First-principles data

r2SCAN predicts that Zn2Ga7Al2 (C2/m) has a unit-cell volume of 391.2 Å³ and a number of formula units Z of 2. PET-OMAD-S (machine-learned potential) gives NbAl3 (Pm-3m) a unit-cell volume of 62.17 Å³ and a number of formula units Z of 1. r2SCAN gives intermetallic VCo2Ga4 (R-3m) a unit-cell volume (hexagonal axes, Z = 3) of 282.9 Å³ and a volume per atom of 13.47 Å³. SCAN gives RuCo2Ni2Si10 (ruthenium cobalt nickel silicide) (R3m) a unit-cell volume (hexagonal axes) of 585.1 Å³ and a number of formula units Z of 3. SevenNet-0 (machine-learned potential) gives Ca2Rh3Co2B4 (calcium rhodium cobalt boride) (Fmmm) a unit-cell volume (Z = 4) of 571.3 Å³. PET-OMat-S (machine-learned potential) gives BiFeO3 (bismuth iron oxide) (R3m) a unit-cell volume (hexagonal axes, 15 atoms) of 202.5 Å³. r2SCAN+U predicts that Rb3PuBr6 (rubidium plutonium bromide) (P21/c) has a unit-cell volume (20 atoms) of 813.4 Å³. r2SCAN+rVV10 predicts that intermetallic Ti4WNi3 (P4/mmm) has a unit-cell volume of 111.2 Å³ and a number of atoms in the cell of 8. PBEsol predicts that Li2MnSnS4 (lithium manganese tin sulfide) (Pc) has a unit-cell volume (Z = 2) of 346.4 Å³. HSEsol gives CsCuSe (cesium copper selenide) (Pmma) a unit-cell volume (Z = 2) of 194.6 Å³. PET-OMAD-S (machine-learned potential) gives BaMgS2 (barium magnesium sulfide) (Pnma) a unit-cell volume of 407.1 Å³ and a number of atoms in the cell of 16. r2SCAN+D4 gives monoclinic As2Se3 (P21/c) a unit-cell volume (20 atoms) of 531.6 Å³. r2SCAN gives Cs3Nb2SbO6F6 (P2/c) a unit-cell volume of 599.8 Å³, a number of atoms in the cell of 36 and a volume per atom of 16.66 Å³. r2SCAN+D3(BJ) predicts that ScIn2Sb2As (P-6m2) has a unit-cell volume of 202.9 Å³ and a number of formula units Z of 1. PBEsol gives intermetallic AgCuGa (Cc) a unit-cell volume of 173.0 Å³ and a number of atoms in the cell of 12. PET-OMAD-S+D3(BJ) (machine-learned potential) predicts that CuAu-ordered InGaP2 (P-4m2) has a unit-cell volume of 88.13 Å³ and a number of atoms in the cell of 4. r2SCAN predicts that Fe3Ni4 (I4/mmm) has a unit-cell volume of 156.7 Å³ and a number of atoms in the cell of 14. WC predicts that Pd4Si3Ge (Pm) has a unit-cell volume of 121.0 Å³, a number of formula units Z of 1 and a volume per atom of 15.12 Å³. r2SCAN predicts that Hf2NbWC4 (hafnium niobium tungsten carbide) (C2/m) has a unit-cell volume (16 atoms) of 184.0 Å³. WC predicts that Ag2CuAl (P4/mmm) has a unit-cell volume (Z = 1) of 59.66 Å³ and a volume per atom of 14.91 Å³. PBE predicts that Cu2InGaO4 (copper indium gallium oxide) (P-3m1) has a unit-cell volume (8 atoms) of 102.9 Å³ and a volume per atom of 12.86 Å³. r2SCAN gives BaLaNbO5 (barium lanthanum niobium oxide) (P21/c) a unit-cell volume (32 atoms) of 459.2 Å³. r2SCAN predicts that Mg5Co (C2/m) has a unit-cell volume of 236.4 Å³ and a number of formula units Z of 2. r2SCAN+SOC gives Y3Sc3AsS5 (Cm) a unit-cell volume (24 atoms) of 480.0 Å³. r2SCAN predicts that wurtzite BN has a unit-cell volume of 23.58 Å³, a number of atoms in the cell of 4 and a volume per atom of 5.896 Å³. r2SCAN+rVV10 predicts that SnClI (Pnma) has a unit-cell volume (Z = 4) of 379.0 Å³. LDA predicts that Ga2Al4P3As3 (P-4m2) has a unit-cell volume (Z = 1) of 252.7 Å³. r2SCAN+rVV10 predicts that Sr5BiS2F9 (P4mm) has a unit-cell volume (17 atoms) of 302.6 Å³. PBEsol predicts that intermetallic TaRhCu2Ni2 (Imm2) has a unit-cell volume of 145.3 Å³, a number of atoms in the cell of 12 and a volume per atom of 12.11 Å³. SCAN+rVV10 predicts that Rb3NbO4 (rubidium niobium oxide) (Imm2) has a unit-cell volume (16 atoms) of 363.1 Å³ and a volume per atom of 22.70 Å³. r2SCAN predicts that intermetallic Ca2Mg2Ga15 (R-3m) has a unit-cell volume (hexagonal axes, 57 atoms) of 1096 Å³. PET-OMat-S (machine-learned potential) predicts that intermetallic In3Sn (Cmmm) (remark: doubtful: it relaxed to a cell whose proportions differ from the given one's by over 8%) has a unit-cell volume of 222.7 Å³, a number of atoms in the cell of 8 and a volume per atom of 27.84 Å³.